Computed values

hybrid DFT (HSE06) predicts that Mg₂Pb₂PAs₃ (C2, no. 5) has a cell volume of 454.2 Å³ and a number of formula units Z of 2.
r²SCAN+D4 gives Bi₂IBr (C2/m, no. 12) a cell volume of 621.8 Å³, a number of formula units Z of 4 and a volume per atom of 38.86 Å³.
r²SCAN+rVV10 gives Bi₂Sn₃Se₆ (R3̄m, no. 166) a cell volume (hexagonal axes) of 919.4 Å³, a number of atoms in the cell of 33 and a volume per atom of 27.86 Å³.
PBE+U gives Li₂Ni₂SnO₆ (Cmce, no. 64) a cell volume of 473.0 Å³ and a number of formula units Z of 4.
DFT (r2SCAN) gives Cu₂CdI₄ (I4̄2m, no. 121) a cell volume of 465.7 Å³ and a number of atoms in the cell of 14.
r²SCAN+rVV10 gives Tl₂PoCl₆ (P2₁/c, no. 14) a cell volume (Z = 2) of 522.9 Å³ and a volume per atom of 29.05 Å³.
DFT (PBEsol) predicts that SnGe₃C₂ (P3m1, no. 156) has a cell volume of 101.0 Å³, a number of formula units Z of 1 and a volume per atom of 16.84 Å³.
DFT (LDA) predicts that AuNi2Sn (P4/mmm) has a cell volume of 55.43 Å³ and a number of atoms in the cell of 4.
SOGGA predicts that CoRuPt₂Ni₆Al₆ (Imm2, no. 44) has a cell volume (Z = 2) of 386.5 Å³.
MACE-MPA-0 (machine-learned potential) predicts that BiSbSe₃ (Pnma, no. 62) has a cell volume of 603.5 Å³, a number of formula units Z of 4 and a volume per atom of 30.18 Å³.
DFT (LDA) gives CaCdO₂ (P4/mmm, no. 123) a cell volume (4 atoms) of 51.16 Å³ and a volume per atom of 12.79 Å³.
SevenNet-0+D3(BJ) (machine-learned potential) gives MgHg₄Se₂S₂Te (C2, no. 5) a cell volume of 1130 Å³ and a number of formula units Z of 4.